First-principles data

Within r2SCAN+rVV10, Mn₃CdSe₄ (Pmma) is found to have a unit cell volume (Z = 2) of 327.4 Å³.
Within SG4, K₄Rb₈AsP₃ (Imm2) is found to have a volume of the conventional unit cell of 1226 Å³ and a number of formula units Z of 2.
Ru₂SrSiP (I4mm) was studied in LDA, where its cell volume V equals 168.6 Å³ and its number of formula units Z equals 2.
AgRh₂Zr (P4/mmm) was studied in r²SCAN, where its conventional cell volume equals 63.84 Å³ and its number of atoms in the cell equals 4.
Within r²SCAN, Re₃PtCu₂N₆ (P-62m) is found to have a cell volume V (Z = 1) of 130.2 Å³.
Within r2SCAN+U, TaMnBa₂O₆ (I4/mmm) is found to have a volume of the unit cell (Z = 2) of 269.4 Å³ and a volume per atom of 13.47 Å³.
WIr3 (Pm-3m) was studied in LDA, where its cell volume equals 56.45 Å³ and its number of formula units Z equals 1.
L10 NiPt (P4/mmm) was studied in EAM (force field), where its volume of the unit cell equals 25.21 Å³ and its number of formula units Z equals 1.
ThOHI (R-3m) was studied in rVV10, where its cell volume (hexagonal axes, Z = 6) equals 485.7 Å³.
PdNb (P4/mmm) was studied in r²SCAN, where its volume of the unit cell equals 32.18 Å³, its number of atoms in the cell equals 2 and its volume per atom equals 16.09 Å³.
Within optB86b-vdW, NbBSe (R-3m) is found to have a unit cell volume (hexagonal axes) of 271.1 Å³ and a number of formula units Z of 6.
ZrTi3Si4 (Pm) was studied in LDA, where its cell volume V (8 atoms) equals 119.4 Å³.
Within r²SCAN, Fe₃Ta₅ (P6₃/mcm) is found to have a volume of the unit cell (Z = 2) of 247.0 Å³ and a volume per atom of 15.44 Å³.
NpBa₆O₈ (Fm-3m) was studied in r²SCAN, where its unit-cell volume (60 atoms) equals 1298 Å³.
beta-AlNi was studied in PBE, where its unit cell volume (2 atoms) equals 24.22 Å³.
KAgLa2Se4 (R-3m) was studied in r²SCAN, where its unit cell volume (hexagonal axes, 24 atoms) equals 701.8 Å³ and its volume per atom equals 29.24 Å³.